DFT results

Task: estimate the DFT-r2SCAN result for amorphous Mo44N37W12Al7 (remark: a learned potential made the glass).
Answer: density 9.465 g/cm³, mean coordination 9.27, mean bond length 2.584 Å and formation energy -0.167 eV/atom

Q: What does DFT-r2SCAN give for the (10-10) surface of hexagonal Ba2InAlO5 in P63/mmc, No. 194 (terminated by a half layer of O, with Ba3In2O2, 4 O and Ba2Al4O4 beneath)?
A: The tensile surface stress averaged over directions is 1.2 N/m.

Task: estimate the DFT-r2SCAN result for orthorhombic LaMg2VN4 in Pmn21, No. 31.
Answer: quadrupole coupling size (Mg) 3.74 MHz, highest NQR line (Mg) 1.01 MHz, field gradient Vzz (V) -2.37 ×10²¹ V/m², field gradient's asymmetry (V) 0.83, quadrupole coupling size (V) 2.98 MHz and highest NQR line (V) 0.592 MHz

Task: estimate the DFT-r2SCAN result for rhombohedral BiScSe3 in R3m, No. 160 (remark: signs depend on the cell's orientation).
Answer: second-harmonic coefficient (d33) -136 pm/V, second-harmonic coefficient (d22) 66.5 pm/V and second-harmonic coefficient (d31) 26.2 pm/V